LDA predicts that MnFe3Te4 in P-42m has a cell volume (Z = 1) of 167.8 Å³.
r2SCAN gives Pd4InSn2Sb in I4/mmm a cell volume of 330.5 Å³ and a number of formula units Z of 2.
r2SCAN predicts that CeLi$_2$In in P4/mmm has a cell volume of 84.12 Å³ and a number of atoms in the cell of 4.
PET-OMat-S (machine-learned potential) gives HfVN$_2$ in P4/mmm (remark: not the ground state) a cell volume (Z = 1) of 42.09 Å³.
r2SCAN+rVV10 predicts that In3SbTe2 in P-3m1 has a cell volume (6 atoms) of 173.2 Å³.
HSE06 predicts that Sr$_2$PdAuN in P4/mmm has a cell volume of 112.9 Å³, a number of formula units Z of 1 and a volume per atom of 22.57 Å³.
r2SCAN gives Heusler Fe$_2$TiSn a cell volume (16 atoms) of 230.7 Å³.
revPBE gives cubic perovskite PbSnO$_3$ in Pm$\bar{3}$m a cell volume of 73.30 Å³, a number of formula units Z of 1 and a volume per atom of 14.66 Å³.
r2SCAN predicts that ScCuSn in P63mc has a cell volume of 114.4 Å³, a number of formula units Z of 2 and a volume per atom of 19.07 Å³.
LAK gives Cu$_2$CdSiS$_4$ in Pmn2$_1$ a cell volume (16 atoms) of 320.6 Å³.
PBE predicts that KBiZr$_2$O$_6$ in Pmm2 has a cell volume of 148.3 Å³, a number of formula units Z of 1 and a volume per atom of 14.83 Å³.
r2SCAN gives NiAuSn$_8$ in C222 a cell volume (Z = 2) of 479.9 Å³.